When Cd4Ca4SiGe3 (space group I4mm, no. 107) is calculated with BEEF-vdW (remark: doubtful: it includes the strain energy of another functional's geometry), the E_f is -0.37 eV per atom.